We ran PBE+U on Mn4 Ni1 O8 Zn1 in #12 and found that its unit cell volume is 640.1 Å³ and its number of atoms in the cell is 56. When Cs1 I2 In1 in #166 is calculated with DFT-LDA, the conventional cell volume (hexagonal axes, 12 atoms) is 540.7 Å³ and the volume per atom is 45.06 Å³. When alpha-AgSbS2 in C2/c is calculated with r2SCAN+D4, the unit cell volume is 750.1 Å³, the number of atoms in the cell is 32 and the volume per atom is 23.44 Å³. We ran SevenNet-l3i5 (machine-learned potential) on Co8 Nb1 in #139 and found that its volume of the conventional unit cell is 207.8 Å³, its number of atoms in the cell is 18 and its volume per atom is 11.55 Å³. When As4 Be1 Sn2 Zn1 in #121 is calculated with r2SCAN+rVV10, the conventional cell volume is 375.2 Å³, the number of formula units Z is 2 and the volume per atom is 23.45 Å³. We ran r²SCAN on Ag2 Br6 Tc1 in #225 and found that its conventional cell volume is 1007 Å³ and its number of atoms in the cell is 36. We ran r²SCAN on Al1 Fe1 Mn2 in #44 and found that its conventional cell volume is 103.6 Å³, its number of atoms in the cell is 8 and its volume per atom is 12.95 Å³. When Ag1 Cu1 V2 in #99 is calculated with SOGGA11, the unit cell volume is 59.99 Å³, the number of formula units Z is 1 and the volume per atom is 15.00 Å³. When Fr1 Na1 Te1 in #129 is calculated with GGA-PBEsol, the volume of the unit cell is 240.7 Å³ and the number of formula units Z is 2. We ran GGA-PBEsol on Au3 Cu1 V2 in #6 and found that its unit cell volume (Z = 1) is 90.92 Å³ and its volume per atom is 15.15 Å³. When TiAuTl2 in P4/mmm is calculated with r²SCAN, the unit cell volume is 82.16 Å³, the number of formula units Z is 1 and the volume per atom is 20.54 Å³. When O8 Ta3 W1 in #65 is calculated with PET-OMat-S (machine-learned potential), the volume of the unit cell (24 atoms) is 293.8 Å³. We ran r2SCAN+D3 on cadmium dichloride in #166 and found that its conventional cell volume (hexagonal axes, 9 atoms) is 223.5 Å³ and its volume per atom is 24.83 Å³. We ran r²SCAN on Eu2 Ge1 Se4 in #4 and found that its unit cell volume (14 atoms) is 392.0 Å³. We ran r2SCAN+rVV10 on CrIr2O7 in P21/c and found that its volume of the conventional unit cell (Z = 4) is 422.4 Å³. We ran r²SCAN on CoBi2O6 in P-31m and found that its conventional cell volume is 113.3 Å³ and its number of formula units Z is 1. When B2 zirconium cobalt in #221 is calculated with GGA-PBEsol (remark: not the ground state), the volume of the conventional unit cell (2 atoms) is 30.98 Å³. We ran r²SCAN on Bi4 Li1 Mg4 Pr1 in #156 and found that its unit cell volume is 288.1 Å³ and its number of formula units Z is 1. We ran r²SCAN on Pu1 Sb1 Te1 in #129 and found that its unit cell volume (6 atoms) is 174.0 Å³. When Br2 H1 I1 Rb4 in #10 is calculated with r2SCAN+rVV10, the cell volume V (Z = 1) is 322.2 Å³. We ran GGA-PBEsol on Ba3In2O6 in I4/mmm and found that its cell volume V is 375.3 Å³ and its number of formula units Z is 2. When Nb6B2C in P-31m is calculated with r²SCAN, the unit cell volume (Z = 1) is 132.0 Å³. We ran r²SCAN on Ba1 N8 Sr1 V4 in #162 and found that its unit cell volume is 206.6 Å³ and its number of formula units Z is 1. When bcc elemental tantalum is calculated with spline MEAM (force field), the unit cell volume (2 atoms) is 36.71 Å³. When P4 Si3 in #159 is calculated with GGA-PBEsol, the volume of the unit cell is 556.7 Å³ and the number of atoms in the cell is 28. We ran MACE-MPA-0 (machine-learned potential) on Sr4WFe3O12 in P4/mmm and found that its unit cell volume (20 atoms) is 252.3 Å³. When Cd2MnI6 in P-31m is calculated with DFT-LDA, the conventional cell volume is 299.1 Å³, the number of formula units Z is 1 and the volume per atom is 33.23 Å³. When B1 N4 Sc3 in #139 is calculated with r²SCAN, the unit-cell volume is 168.0 Å³ and the number of formula units Z is 2. We ran MACE-MPA-0 (machine-learned potential) on Al2 As1 B2 In4 Sb7 in #38 and found that its unit cell volume is 925.8 Å³ and its number of atoms in the cell is 32. When Na4Mn2O5 in Fddd is calculated with r²SCAN, the unit cell volume (88 atoms) is 1038 Å³ and the volume per atom is 11.79 Å³. We ran r2SCAN+rVV10 on zirconium(IV) telluride in #186 and found that its volume of the conventional unit cell (Z = 2) is 190.6 Å³ and its volume per atom is 31.76 Å³. We ran GGA-PBE on S2 Te1 Zn3 in #119 and found that its unit cell volume (12 atoms) is 276.6 Å³ and its volume per atom is 23.05 Å³.